According to r2SCAN, a neutral Cu vacancy in TiCuSn [P63mc] (Cu-rich) has a ΔE_f without atomic relaxation of 0.43 eV and a change in total magnetic moment of 0.1 Bohr magnetons. At the r2SCAN level, a V_Cu⁰ center in BaCuIn2 [Cmcm] (Cu-rich) shows a ΔE_f without atomic relaxation of 0.45 eV and a change in total magnetic moment of 0.0 Bohr magnetons. At the r²SCAN+rVV10 level, a V_K⁰ center in C2H5KN3O4PS [P-1] (K-rich) shows a ΔE_f without atomic relaxation of 5.55 eV and a change in total magnetic moment of 1 Bohr magnetons. According to r2SCAN, a V_Ag⁰ center in AgPuF6 [R-3] (Ag-rich) has a ΔE_f without atomic relaxation of 2.79 eV and a change in total magnetic moment of -1 Bohr magnetons. At the r2SCAN level, a V_Lu⁰ center in beta-Lu2Si2O7 (Lu-rich) shows a ΔE_f without atomic relaxation of 16.82 eV and a change in total magnetic moment of 3 Bohr magnetons. At the r2SCAN level, a V_Sc⁰ center in ordered Sc0.5Al0.5N [Pmc2_1] (Sc-rich) shows a ΔE_f without atomic relaxation of 10.60 eV and a change in total magnetic moment of 3 Bohr magnetons. At the r2SCAN level, a V_As⁰ center in AgAl3As2Se2 [P-4m2] (As-rich) shows a ΔE_f without atomic relaxation of 5.10 eV and a change in total magnetic moment of 1 Bohr magnetons. At the r2SCAN level, a V_Zr⁰ center in ZrCrSi2 [Pbam] (site 8i at 0.17 0.45 0.25, Zr-rich) shows a ΔE_f without atomic relaxation of 4.03 eV and a change in total magnetic moment of 0.6 Bohr magnetons. At the r2SCAN level, a V_O⁰ center in M'-LuTaO4 [P2/c] (site 4g at 0.27 0.43 -0.0, O-rich) shows a ΔE_f without atomic relaxation of 6.42 eV and a change in total magnetic moment of 0.0 Bohr magnetons. According to r2SCAN, a neutral Ir vacancy in Ru3IrO8 [Immm] (Ir-rich) has a ΔE_f without atomic relaxation of 5.57 eV and a change in total magnetic moment of 1.6 Bohr magnetons. At the r²SCAN+rVV10 level, a neutral Al vacancy in wurtzite AlSb [P63mc] (Al-rich) shows a ΔE_f without atomic relaxation of 3.15 eV. According to r2SCAN, a V_Mn⁰ center in MgMnGe [P4/nmm] (Mn-rich) has a ΔE_f without atomic relaxation of 1.49 eV and a change in total magnetic moment of 3.7 Bohr magnetons. At the r²SCAN+rVV10 level, a V_O⁰ center in alpha-Bi2O2(SeO3) [Aem2] (site 8d at 0.3 0.16 0.75, O-rich) shows a ΔE_f without atomic relaxation of 3.08 eV and a change in total magnetic moment of 0.0 Bohr magnetons. At the r2SCAN level, a V_Nb⁰ center in Y6NbO12 [R-3] (Nb-rich) shows a ΔE_f without atomic relaxation of 18.67 eV. At the r²SCAN+rVV10 level, a V_Se⁰ center in Mg2CdSe3 [Cc] (site 4a at 0.37 0.09 0.12, Se-rich) shows a ΔE_f without atomic relaxation of 4.33 eV and a change in total magnetic moment of 0.0 Bohr magnetons. At the r2SCAN level, a V_Hf⁰ center in Hf6NiSb2 [P-62m] (site 3f at 0.4 0 0, Hf-rich) shows a ΔE_f without atomic relaxation of 2.87 eV and a change in total magnetic moment of 0.0 Bohr magnetons. According to r2SCAN, a V_Ca⁰ center in danburite (CaSi2B2O8) (Ca-rich) has a ΔE_f without atomic relaxation of 12.42 eV and a change in total magnetic moment of 2 Bohr magnetons. At the r2SCAN level, a V_O⁰ center in Bi2Mg4O9 [P-3c1] (site 12g at 0.03 0.37 0.92, O-rich) shows a ΔE_f without atomic relaxation of 3.30 eV and a change in total magnetic moment of 0.0 Bohr magnetons. According to r2SCAN, a neutral Rh vacancy in RhPSe [P213] (Rh-rich) has a ΔE_f without atomic relaxation of 5.24 eV and a change in total magnetic moment of 1 Bohr magnetons. At the r2SCAN level, a V_Se⁰ center in TlPd2Se3 [P-3m1] (Se-rich) shows a ΔE_f without atomic relaxation of 2.14 eV and a change in total magnetic moment of 0.0 Bohr magnetons. At the r2SCAN level, a neutral As vacancy in Sc6AsS5 [C2/m] (As-rich) shows a ΔE_f without atomic relaxation of 3.48 eV and a change in total magnetic moment of 0.0 Bohr magnetons. According to r2SCAN, a V_Ba⁰ center in BaCr2As2 [I4/mmm] (Ba-rich) has a ΔE_f without atomic relaxation of 3.99 eV and a change in total magnetic moment of 0.0 Bohr magnetons. At the r2SCAN level, a V_Ge⁰ center in Co3Ge2 [R-3m] (site 6c at 0 0 0.33, Ge-rich) shows a ΔE_f without atomic relaxation of 2.37 eV. According to r2SCAN, a V_Si⁰ center in Pd4Si [Cmmm] (Si-rich) has a ΔE_f without atomic relaxation of 3.60 eV and a change in total magnetic moment of 0.0 Bohr magnetons.